Calculated properties

1. TaVMoIr (F-43m): PET-OMat-S (machine-learned potential) cell volume V 246.1 Å³, number of atoms in the cell 16
2. tetragonal intermetallic Y5Sc4Rh4 (I4/m): DFT (PBEsol) conventional cell volume (Z = 2) 571.5 Å³, volume per atom 21.98 Å³
3. Ti2W10Al3Cu (Fmm2): EAM (force field) unit cell volume 1068 Å³, number of formula units Z 4
4. orthorhombic intermetallic La2PdZn3 (Pmm2): DFT (r2SCAN) cell volume (Z = 1) 136.4 Å³
5. monoclinic ordered InP0.5Sb0.5 (Cm): PET-OMAD-S (machine-learned potential) unit cell volume 473.6 Å³, number of atoms in the cell 16, volume per atom 29.60 Å³
6. trigonal Sc2Zr3C2O4 (P-3m1): DFT (r2SCAN) cell volume 132.3 Å³, number of formula units Z 1
7. hexagonal LaTeF (P-6m2): r²SCAN+D3(BJ) unit cell volume 72.15 Å³, number of atoms in the cell 3, volume per atom 24.05 Å³
8. monoclinic barium platinum oxide (Ba2Pt2O5) (P2_1/m): r²SCAN+U cell volume 300.8 Å³, number of formula units Z 2
9. rhombohedral HAsS3 (R-3): PBE+D3(BJ) cell volume (hexagonal axes) 486.9 Å³, number of atoms in the cell 30
10. scheelite-type calcium molybdenum oxide: DFT (r2SCAN) unit-cell volume 312.4 Å³, number of atoms in the cell 24
11. Ba2ZrTiO6 (Fm-3m): rigid-ion Morse (force field) volume of the conventional unit cell 548.4 Å³, number of formula units Z 4
12. ZrRhPtIn (I-4m2): r²SCAN+SOC unit cell volume 138.1 Å³, number of formula units Z 2, volume per atom 17.26 Å³
13. monoclinic copper chromium vanadium oxide (CuCrVO7) (Cc): DFT (PBE) unit cell volume (40 atoms) 641.2 Å³
14. tetragonal strontium lanthanum titanium oxide (SrLa2Ti2O7) (I4/mmm): DFT (PBE) unit cell volume 319.9 Å³, number of atoms in the cell 24
15. LuAlB4 (Cmmm): DFT (r2SCAN) unit cell volume 234.7 Å³, number of formula units Z 4
16. monoclinic ordered Mo0.25W0.75S0.25Se1.75 (Cm): r²SCAN+D3(BJ) conventional cell volume (24 atoms) 485.1 Å³, volume per atom 20.21 Å³